First-principles data

crystal, space group, system, method, result
Tl5Hg2I4Br5, I4/mcm, -, r2SCAN+rVV10, nearest neighbours (Hg–I) 2.75 Å; nearest neighbours (Hg–Br) 2.76 Å; nearest neighbours (Tl–Br) 3.25 Å; nearest neighbours (Tl–I) 3.60 Å
MgSc2SiO6, R-3, -, PBEsol, shear modulus (Hill average) 92.84 GPa; Young's modulus (Hill average) 231.2 GPa; elastic constant C11 334.4 GPa; elastic constant C12 129.2 GPa; elastic constant C13 53.10 GPa
LiCa2AgCl6, R3, under 1.5 GPa, vdW-DF, volume 25.3 Å³ per atom
HfPd6Ge, Cmmm, -, r²SCAN, interband ε2 (0.5 eV) 28; interband ε2 (0.75 eV) 26; interband ε2 (1 eV) 30; interband ε2 (1.25 eV) 29; interband ε2 (1.5 eV) 39; interband ε2 (2 eV) 28
NiRh4Si2, R-3m, "double counting: fixed, kelvin: 600", r2SCAN+DMFT at 600 K with a fixed double counting, "magnetic ions' share of the states at the poorer edge of the gap by DMFT, taken as 0 if there is no gap or a wide band sets it 0.00 %"
CsRbY2O4, P-6m2, -, HSE06+BSE, refractive index at 589 nm with excitons 2.079
NaZnSiO3(OH), P2_12_12_1, p-type carriers, r2SCAN + SOC, Seebeck coefficient at 600 K (doping 1e+18 per cm³) 788 μV/K; Seebeck coefficient at 600 K (doping 1e+19 per cm³) 589 μV/K; Seebeck coefficient at 600 K (doping 1e+20 per cm³) 392 μV/K; Seebeck coefficient at 600 K (doping 1e+21 per cm³) 198 μV/K
pyrochlore Sm2Tc2O7, -, -, r²SCAN, bulk modulus 201 GPa
Mg3ZnO4, I4/mmm, -, r²SCAN, "electronic permittivity 3.41; lowest optical vibration at Γ 201 cm⁻¹; highest vibration at Γ, with the longitudinal shift 687 cm⁻¹"
RuAsP, Pmn2_1, -, HSE06 + SOC, "undoped conductivity over relaxation time (a, 600 K) 0.00085 ×10¹⁸ per Ω m s; undoped conductivity over relaxation time (a, 900 K) 0.039 ×10¹⁸ per Ω m s; undoped conductivity over relaxation time (b, 600 K) 0.00078 ×10¹⁸ per Ω m s; undoped conductivity over relaxation time (b, 900 K) 0.037 ×10¹⁸ per Ω m s; undoped conductivity over relaxation time (c, 600 K) 0.00096 ×10¹⁸ per Ω m s; undoped conductivity over relaxation time (c, 900 K) 0.042 ×10¹⁸ per Ω m s"
CdZn7S8, P3m1, -, HSE06, density 4.155 g/cm³; mean distance to the nearest neighbour 2.360 Å; lattice constant a 3.870 Å; lattice constant c 25.47 Å; mean distance from the S site to its 4 nearest neighbours 2.377 Å
MgAu2Zn3, Immm, -, r²SCAN, field gradient Vzz (Mg) 1.43 ×10²¹ V/m²; field gradient's asymmetry (Mg) 0.29; quadrupole coupling size (Mg) 6.86 MHz; highest NQR line (Mg) 2.03 MHz
KCuS, Pnma, "Cl on S's site, in the growth that favours it most", r2SCAN+rVV10 with HSE06 band edges, formation energy with Fermi level at valence band top (charge +1) 1.05 eV; formation energy with Fermi level at valence band top (charge 0) 3.15 eV; formation energy with Fermi level at valence band top (charge -1) 4.76 eV
Sc6C2O2N, C2/m, -, r²SCAN, "electrons per atom (filled shells, Sc 3d) 1.6; band centre from the Fermi level (filled shells, Sc 3d) -3.06 eV; electrons per atom (filled shells, C 2p) 3.5; band centre from the Fermi level (filled shells, C 2p) -2.46 eV; electrons per atom (filled shells, O 2p) 5.0; band centre from the Fermi level (filled shells, O 2p) -6.01 eV"
Co6RhPt, P-6m2, -, "PBEsol+DMFT at 600 K with a fixed double counting, paramagnetic", "paramagnet's gap by DMFT 0.0 eV; mass enhancement by DMFT 2.20; electronic heat capacity coefficient γ by DMFT, per formula unit 128.0 mJ/(mol K²); largest instantaneous local moment along one axis by DMFT 1.67 μB; paramagnet's largest lasting local moment along one axis by DMFT 0.90 μB"
Ge8Se7S, P-1, "As_Ge center, lattice site 2i, frac. coords [0.35, 0.46, 0.12]", r2SCAN+rVV10 with HSE06 band edges, transition level above valence band (+1/-1) 0.88 eV; transition level below conduction band (+1/-1) 0.53 eV